As2CdF13H (P21/c, No. 14), In on the Cd site (In_Cd) by r2SCAN with HSE06 band edges → zero-phonon transition energy for hole capture by the q = 0 defect 5.52 eV, E_rel (h⁺ capture at q = 0) 1.91 eV, avg. phonon energy (h⁺ capture at q = 0) 57 meV, lower limit on the Huang–Rhys factor for hole capture by a center of charge 0 33.2, classical NMP hole-capture barrier (initial charge state 0) 1.71 eV, photoluminescence peak energy for radiative recombination of a valence-band hole with the defect in charge state 0 3.62 eV
RbNaCdTe2 (I-4m2) by r2SCAN+rVV10 → energy above the ground-state hull 10 meV per atom, atomization energy per atom 2.61 eV per atom, volumetric mass density 4.64 g cm⁻³, formation enthalpy with spin-orbit coupling -0.949 eV per atom
TlCu4S3 (P4/mmm) by r2SCAN → CIELAB lightness L* 61, redness (a*) -5, CIE b* 6, CIELAB chroma 7
In2S5 (Cc, No. 9), p-type conduction by r2SCAN with spin–orbit coupling → (S²σ/τ)_max at T = 300 K 11 ×10¹⁰ W/(m K² s), (S²σ/τ)_max at T = 600 K 19 ×10¹⁰ W/(m K² s), (S²σ/τ)_max at T = 900 K 22 ×10¹⁰ W/(m K² s)
Br6H8Mg2O8Zn3 (P-1, No. 2) by r2SCAN+rVV10 with independent particles and HSE06's gap, at 589 nm → Δn at 589 nm (for hν < direct E_g) 2.446, sub-direct-gap refractive index n(589 nm) 2.76
CoRh6Pt (C2/m) by r2SCAN → elastic stiffness C46 1.7 GPa
β-BaZn2As2 (I4/mmm) by HSE06 with spin–orbit coupling → n_i(300 K) 2.7e+16 cm⁻³, n_i(600 K) 1.2e+18 cm⁻³, n_i(900 K) 5.7e+18 cm⁻³
ordered Mg1.5Zn0.5SiO4 (Cm, No. 8), +3% uniaxial strain along [001], other dimensions held by RS-DDH → calculated minimum direct band gap 6.668 eV
Br6K3Ru (P21/c, No. 14) by r2SCAN+rVV10 → Neel temperature 2.4 K, mean-field estimate of the ordering temperature 3.8 K, Weiss temperature -0.78 K, spin wave (SW) bandwidth W_SW 2.6 meV, maximum magnon velocity v_max 1.5 km s⁻¹, lowest magnon propagation speed 0.60 km s⁻¹
Nb4P5 (I4/m, No. 87), -0.5% biaxial strain in the (001) plane by r2SCAN → volume 17.0 Å^3/atom
Cu2MgSe4Ti (I-42m, No. 121), p-type conduction by HSE06 with spin–orbit coupling → (S²σ/τ)_max at T = 300 K 22 ×10¹⁰ W/(m K² s), (S²σ/τ)_max at T = 600 K 48 ×10¹⁰ W/(m K² s), (S²σ/τ)_max at T = 900 K 62 ×10¹⁰ W/(m K² s)
C12H10Br2O3 (P-1) by r2SCAN+rVV10 → E(VB) − E(VB−1) 0.00 eV
silicon diselenide (SiSe2) (Cmc21, No. 36) by r2SCAN+rVV10 → E_exf per unit area 16.0 meV Å⁻², E_exf 57 meV per atom, depth of the monolayer valence band maximum below the vacuum level 5.24 eV, monolayer electron affinity χ 3.70 eV
rhombohedral YOF (R-3m), N on O's site by HSE06 → zero-phonon line for electron capture in charge state 0 4.13 eV, lattice reorganization energy λ (e⁻ capture, initial q = 0) 1.40 eV, mean phonon energy of the q → q − 1 electron-capture transition with q = 0 49 meV, Huang–Rhys factor S (lower bound, electron capture, q = 0) 28.5, classical NMP barrier (e⁻ capture, initial charge state 0) 1.34 eV, peak photon energy emitted if electron capture by the 0 charge state is radiative 2.74 eV
amorphous SiO2, Rh on the Si site (Rh_Si), mean over sites by r2SCAN (remark: the same calculation in HSE06 failed its lab check; a learned potential made the glass) → donor level (+/0) above E_v 0.89 eV, acceptor level (0/-) above E_v 2.90 eV, double acceptor level (-/2-) above E_v 5.14 eV
AlScZn17 (R3m, No. 160) by r2SCAN → reflection dip wavelength λ_dip 700 nm, R_min at the reflectivity dip 68 %